AlGaCu2S4 [I-4] by r²SCAN → highest-to-lowest directional ratio of lattice thermal conductivity κl at 300 K obtained by solving the BTE with r2SCAN force constants 1.03, r2SCAN BTE phonon thermal conductivity κph in the direction of poorest heat conduction at 300 K 7.83 W/mK, average phonon broadening relative to mode frequency at 300 K from the BTE with the r2SCAN functional 2.7 %, maximum directional lattice thermal conductivity at 300 K from the Boltzmann transport equation with r2SCAN 8.09 W/mK, Λ at κ_cum/κL = 0.5 (r2SCAN phonon BTE, 300 K) 289.9 nm, isotope-pure κph at T = 300 K, averaged over directions (BTE, r2SCAN) 8.03 W/mK
LiGaGe-type lithium zinc antimonide by r²SCAN → highest-to-lowest directional ratio of lattice thermal conductivity κl at 300 K obtained by solving the BTE with r2SCAN force constants 1.18, r2SCAN BTE phonon thermal conductivity κph in the direction of poorest heat conduction at 300 K 1.98 W/mK, average phonon broadening relative to mode frequency at 300 K from the BTE with the r2SCAN functional 6.2 %, maximum directional lattice thermal conductivity at 300 K from the Boltzmann transport equation with r2SCAN 2.34 W/mK, Λ at κ_cum/κL = 0.5 (r2SCAN phonon BTE, 300 K) 11.0 nm, isotope-pure κph at T = 300 K, averaged over directions (BTE, r2SCAN) 2.11 W/mK